First-principles data

Calculations on tetragonal RuTiTa6 (I4/mmm, no. 139) with PET-MAD-S 1.6 (machine-learned potential) yield a volume of the unit cell (16 atoms) of 275.0 Å³. Calculations on Cu3Sn (Pmmn) with MACE-MPA-0 (machine-learned potential) yield a unit cell volume (Z = 2) of 115.4 Å³. With HSE06, we obtain for orthorhombic CaLi2Ge (Pnma, no. 62) a volume of the unit cell (Z = 4) of 339.4 Å³. With r²SCAN, we obtain for MgCd3Pb2O8 (R-3m) a unit cell volume (hexagonal axes, 42 atoms) of 586.5 Å³. Calculations on tetragonal Al5CuTi2 (P4/mmm, no. 123) with r²SCAN yield a cell volume V (Z = 1) of 123.1 Å³ and a volume per atom of 15.39 Å³. Calculations on trigonal Pt2La2SbP (P3m1, no. 156) with r²SCAN yield a volume of the conventional unit cell of 141.2 Å³ and a number of formula units Z of 1. Calculations on monoclinic V4NbZr (Cm, no. 8) with HSE06 yield a cell volume V (Z = 8) of 747.0 Å³ and a volume per atom of 15.56 Å³. Calculations on TiRuRhAl (P4mm) with vdW-DF-cx yield a volume of the conventional unit cell of 55.75 Å³ and a number of atoms in the cell of 4.